Simulation summary

Calculations on IrAgTe₂ (R3̄m) with MACE-MPA-0 (machine-learned potential) yield a volume of the conventional unit cell (hexagonal axes, Z = 3) of 335.0 Å³. Calculations on Cu₂ScYO₄ (C2/m) with MACE-MPA-0 (machine-learned potential) yield a cell volume V (16 atoms) of 231.6 Å³ and a volume per atom of 14.48 Å³. With r²SCAN, we obtain for AlSc₆Si₂ (Immm) a volume of the conventional unit cell of 747.0 Å³, a number of formula units Z of 4 and a volume per atom of 20.75 Å³. Calculations on lithium hexatitanate (C2/m) with r²SCAN yield a unit cell volume (42 atoms) of 520.4 Å³ and a volume per atom of 12.39 Å³. Calculations on ZnRu₃ (I4/mmm) with r2SCAN+SOC yield a unit cell volume of 108.0 Å³ and a number of atoms in the cell of 8. With r²SCAN, we obtain for InNiNb₆ (Pm3̄) a unit cell volume of 140.0 Å³ and a number of atoms in the cell of 8. With PBEsol, we obtain for Tl₂Ni₂PtIrTi₂ (P4̄m2) a unit cell volume (Z = 1) of 123.5 Å³ and a volume per atom of 15.44 Å³. With optB88-vdW, we obtain for PdTa₂ (Fmmm) a volume of the unit cell (12 atoms) of 204.0 Å³. Calculations on Al₃Pt₂La (P6/mmm) with PBE yield a conventional cell volume of 113.0 Å³ and a number of formula units Z of 1. Calculations on RhTiGe (P6₃/mmc) with OFR2 yield a unit-cell volume (Z = 2) of 86.81 Å³. With r²SCAN, we obtain for Bi5GeS4 (I4/m) a volume of the conventional unit cell (20 atoms) of 532.3 Å³. Calculations on Fe₆CrGe₆ (P6/mmm) with PET-OMat-S (machine-learned potential) yield a unit cell volume (Z = 1) of 174.1 Å³. Calculations on TiSiO4 (Cmmm) with SevenNet-l3i5+D3(BJ) (machine-learned potential) yield a unit cell volume of 109.9 Å³, a number of atoms in the cell of 12 and a volume per atom of 9.158 Å³. Calculations on RuY₂Si₂ (P4/mbm) with r²SCAN yield a unit cell volume (Z = 2) of 191.3 Å³ and a volume per atom of 19.13 Å³. With r²SCAN, we obtain for Hf₇N₈ (R3̄m) a conventional cell volume (hexagonal axes) of 533.7 Å³ and a number of formula units Z of 3. With PBEsol, we obtain for RuNiCo₂Si₈ (I4/mmm) a unit cell volume (Z = 2) of 318.0 Å³. With r²SCAN, we obtain for NbFeSb (F-43m) a cell volume V of 208.0 Å³, a number of formula units Z of 4 and a volume per atom of 17.33 Å³. Calculations on ZnMgSe₂ (P3m1) with PBEsol yield a unit cell volume of 97.03 Å³ and a number of formula units Z of 1. With PBEsol, we obtain for rock-salt germanium monosulfide a volume of the conventional unit cell of 156.1 Å³, a number of formula units Z of 4 and a volume per atom of 19.51 Å³. With SevenNet-l3i5 (machine-learned potential), we obtain for Sn₃Bi₂P₆ (R3m) a unit cell volume (hexagonal axes) of 763.1 Å³, a number of formula units Z of 3 and a volume per atom of 23.12 Å³. With PBEsol, we obtain for Ag2HgSiSeTe3 (Cm) a volume of the unit cell of 464.9 Å³, a number of atoms in the cell of 16 and a volume per atom of 29.06 Å³. Calculations on Pb₂SiSe₄ (P2₁/c) with r2SCAN+rVV10 yield a unit cell volume of 796.0 Å³, a number of atoms in the cell of 28 and a volume per atom of 28.43 Å³. With revTPSS, we obtain for K2NiF4-type strontium orthotitanate a unit cell volume (14 atoms) of 191.4 Å³. With r²SCAN, we obtain for FeMn (Cmmm) (remark: doubtful) a volume of the unit cell (Z = 6) of 162.3 Å³ and a volume per atom of 13.52 Å³.